Computed values

In0.0625Al0.4375Ga0.5N/GaN on GaN(10−10) by HSE06 with spin–orbit coupling (remark: this method failed a lab check: barrier for holes) → hole barrier from the first layer into the second -0.238 eV
InAs0.6875P0.3125/CdS0.6875Se0.3125 on InP(110) by HSE06 with spin–orbit coupling → hole barrier from the first layer into the second 1.118 eV, calculated first layer's gap 0.660 eV, calculated second layer's gap 1.799 eV
In0.25Al0.3125Ga0.4375N/InAlN (In fraction 0.25) heterojunction, strained to ZnO (0001) by HSE06 with spin–orbit coupling (remark: this method failed a lab check: barrier for holes) → hole barrier from the first layer into the second 0.234 eV
In0.5Al0.5As0.875P0.125/AlP0.4375Sb0.5625 on InP(001) by HSE06 with spin–orbit coupling → hole barrier from the first layer into the second -0.270 eV, calculated first layer's gap 1.506 eV, calculated second layer's gap 1.367 eV
β-(Al0.375Ga0.625)2O3/β-Al1.25In0.25Ga0.5O3 heterojunction, strained to β-(Al0.375Ga0.625)2O3 (−201) by a dielectric-dependent hybrid with spin–orbit coupling (remark: this method failed a lab check: barrier for holes) → hole barrier from the first layer into the second -0.048 eV
β-Al0.5In0.25Ga1.25O3/β-Al1.5In0.25Ga0.25O3 on β-Al0.5In0.25Ga1.25O3(010) by a dielectric-dependent hybrid with spin–orbit coupling (remark: this method failed a lab check: barrier for holes) → hole barrier from the first layer into the second 0.269 eV
YAl0.5Sc0.5O3/KNb0.5Sb0.5O3 heterojunction, strained to Ba0.5Pb0.5GeO3 (001) by a dielectric-dependent hybrid with spin–orbit coupling → hole barrier from the first layer into the second 0.277 eV, calculated first layer's gap 6.870 eV, calculated second layer's gap 5.101 eV
CdMgS (Cd fraction 0.9375)/InAlAs (In fraction 0.5625) heterojunction, strained to Cd0.125Mg0.875Se (110) by HSE06 with spin–orbit coupling → hole barrier from the first layer into the second -1.287 eV, calculated first layer's gap 2.082 eV, calculated second layer's gap 1.149 eV
PbZr0.5Sn0.5O3/Ba0.5Pb0.5SnO3 heterojunction, strained to Ba0.5Pb0.5SnO3 (001) by a dielectric-dependent hybrid with spin–orbit coupling → hole barrier from the first layer into the second 0.672 eV, calculated first layer's gap 3.58 eV, calculated second layer's gap 3.03 eV
β-AlIn0.25Ga0.75O3/β-(Al0.75Ga0.25)2O3 heterojunction, strained to β-AlIn0.25Ga0.75O3 (010) by a dielectric-dependent hybrid with spin–orbit coupling (remark: this method failed a lab check: barrier for holes) → hole barrier from the first layer into the second 0.065 eV
BaSnO3/LaLuO3 on LaLuO3(001) by a dielectric-dependent hybrid with spin–orbit coupling → hole barrier from the first layer into the second -0.767 eV, calculated first layer's gap 2.752 eV, calculated second layer's gap 6.562 eV
β-Al0.25In0.25Ga1.5O3/β-(Al0.375Ga0.625)2O3 heterojunction, strained to β-Ga2O3 (−201) by a dielectric-dependent hybrid with spin–orbit coupling (remark: this method failed a lab check: barrier for holes) → hole barrier from the first layer into the second 0.223 eV
ZnO/Mg0.0625Cd0.1875Zn0.75O heterojunction, strained to ZnO (10−10) by HSE06 with spin–orbit coupling (remark: this method failed a lab check: barrier for holes) → hole barrier from the first layer into the second 0.0136 eV
Hg0.25Zn0.75S0.9375Te0.0625/AlAsSb (Sb fraction 0.1875) heterojunction, strained to GaAs (110) by HSE06 with spin–orbit coupling → hole barrier from the first layer into the second -0.901 eV, calculated first layer's gap 1.820 eV, calculated second layer's gap 1.402 eV